DFT results

1. MnNi2S3 (R-3c): Meep, on r2SCAN with the gap of HSE06 wire-grid extinction ratio at 193 nm 37.1 dB, wire-grid transmittance at 193 nm 25 %